DFT results

According to r²SCAN, monoclinic Sc2TlInSe4 (space group P2/m) has a unit cell volume of 206.8 Å³, a number of formula units Z of 1 and a volume per atom of 25.85 Å³.

According to MS0, tetragonal GaSe (space group I4/mmm) has a unit cell volume of 163.3 Å³ and a number of atoms in the cell of 8.

According to r²SCAN, orthorhombic Rb6Si10O23 (space group Amm2) has a unit cell volume (Z = 2) of 1250 Å³.

According to r²SCAN, orthorhombic Pd7Pt2Bi2 (space group Imm2) has a unit cell volume (Z = 2) of 380.8 Å³.

According to r²SCAN, tetragonal Hf5MoFe4 (space group P4/mmm) has a unit cell volume of 158.5 Å³ and a number of atoms in the cell of 10.

According to LDA, BaSrBiTaO6 (space group Cm) has a unit cell volume (Z = 2) of 295.1 Å³.

At the rVV10 level, monoclinic TiSTe (space group P2/m) shows a unit cell volume of 142.9 Å³ and a number of formula units Z of 2.

At the MACE-MPA-0 (machine-learned potential) level, ZnCdNb2O7 (space group Imma) shows a unit cell volume of 575.9 Å³ and a number of formula units Z of 4.